First-principles data

PBEsol+DMFT gives NiSbSn (#166) (under biaxial strain of -1.5% in the (0001) plane, other dimensions fixed) a coefficient of the T-linear term in the electronic heat capacity of 4.008 mJ/(mol K²).
PBEsol+DMFT predicts that Al3CoNi2Ru2 (#160) has a coefficient of the T-linear term in the electronic heat capacity of 91.60 mJ/(mol K²).
r²SCAN+rVV10 gives Ba2Bi2In2P (#12) a distance to the convex hull of 65 meV atom⁻¹, an E_coh of 3.36 eV atom⁻¹, a DOS at the Fermi level of 0.26 per eV per atom, a band-structure Sommerfeld coefficient γ_band of 4.34 mJ/(mol K²), a ρ_calc of 6.92 g/cc and an E_form (SOC) of -0.740 eV atom⁻¹.
r2SCAN meta-GGA predicts that Ni-doped CuSn (Ni on 2/10 Cu sites) has a volume change on formation from the elements of -6.29 %, an enthalpy of formation of -0.1026 eV/atom and an energy above the convex hull of competing phases of -0.0065 eV/atom.
r2SCAN meta-GGA gives NbRh2 (#65) a distance to the convex hull of 0.0 meV atom⁻¹, an E_coh of 6.32 eV atom⁻¹, a DOS at the Fermi level of 0.57 per eV per atom, a band-structure Sommerfeld coefficient γ_band of 4.02 mJ/(mol K²) and a ρ_calc of 11.08 g/cc.
PBEsol, quasi-harmonic to first order, at constant pressure, with the electrons' part, if any predicts that AuGeSc (#186) has an isobaric heat capacity C_p at 300 K (PBEsol) of 73.2 J/(mol K).
PBEsol+DMFT gives RuTa4 (#87) a coefficient of the T-linear term in the electronic heat capacity of 7.325 mJ/(mol K²).
r2SCAN meta-GGA predicts that beta1-F6K2Th has a phonon contribution to the entropy (T = 50 K) of 24.3 J/(mol K), a phonon contribution to the entropy (T = 100 K) of 79.2 J/(mol K), a phonon contribution to the entropy (T = 200 K) of 182.7 J/(mol K), a phonon contribution to the entropy (T = 298 K) of 259.2 J/(mol K), a phonon contribution to the entropy (T = 600 K) of 407.7 J/(mol K) and a phonon contribution to the entropy (T = 1000 K) of 520.2 J/(mol K).
GGA-PBEsol gives ordered InAs0.5Sb0.5 (#115) a lowest Γ-point phonon frequency excluding acoustic modes (imaginary reported as negative) of 40.96 cm⁻¹, a mean linear thermal expansivity at 300 K of 5.221 10⁻⁶/K, an overall Grueneisen parameter (T = 300 K) of 0.594, a C_p(300 K) of 48.16 J/(mol K) and a 298.15 K entropy of 84.16 J/(mol K).
r2SCAN meta-GGA gives MnRh3Sn4Sr2 (#115) a distance to the convex hull of 107 meV atom⁻¹, an E_coh of 4.18 eV atom⁻¹, a DOS at the Fermi level of 0.66 per eV per atom, a band-structure Sommerfeld coefficient γ_band of 15.6 mJ/(mol K²), a ρ_calc of 7.41 g/cc and an E_form (SOC) of -0.563 eV atom⁻¹.
r2SCAN meta-GGA predicts that AuLa2Ni (#31) has a distance to the convex hull of 37 meV atom⁻¹, an E_coh of 4.53 eV atom⁻¹, a DOS at the Fermi level of 0.89 per eV per atom, a band-structure Sommerfeld coefficient γ_band of 8.36 mJ/(mol K²), a ρ_calc of 8.73 g/cc and an E_form (SOC) of -0.567 eV atom⁻¹.
r2SCAN meta-GGA gives MoAl5 (R-3c) a distance to the convex hull of 8 meV atom⁻¹, an E_coh of 4.19 eV atom⁻¹, a DOS at the Fermi level of 0.23 per eV per atom, a band-structure Sommerfeld coefficient γ_band of 3.24 mJ/(mol K²) and a ρ_calc of 4.22 g/cc. Experimentally, MoAl5 (phase not stated) has a density of 3.981 g/cm³ (X-ray).
r²SCAN+rVV10 predicts that AgZnInTe3 (Cm) has a molar heat capacity at constant volume at 50 K of 74.4 J/(mol K), a molar heat capacity at constant volume at 100 K of 118.2 J/(mol K), a molar heat capacity at constant volume at 200 K of 140.4 J/(mol K), a molar heat capacity at constant volume at 298 K of 145.2 J/(mol K), a molar heat capacity at constant volume at 600 K of 148.8 J/(mol K) and a molar heat capacity at constant volume at 1000 K of 149.4 J/(mol K).
PBEsol+DMFT gives V4CrMn (P4/mmm) (-1.2% biaxial strain in the (100) plane) a coefficient of the T-linear term in the electronic heat capacity of 15.066 mJ/(mol K²).
PBEsol+DMFT predicts that Fe4Ge4Hf2Ta (#71) has a coefficient of the T-linear term in the electronic heat capacity of 53.35 mJ/(mol K²).
r2SCAN meta-GGA predicts that La3RhIn3Sn2 (P-62m) has a distance to the convex hull of 0.0 meV atom⁻¹, an E_coh of 4.26 eV atom⁻¹, a DOS at the Fermi level of 0.39 per eV per atom, a band-structure Sommerfeld coefficient γ_band of 8.28 mJ/(mol K²), a ρ_calc of 7.57 g/cc and an E_form (SOC) of -0.827 eV atom⁻¹.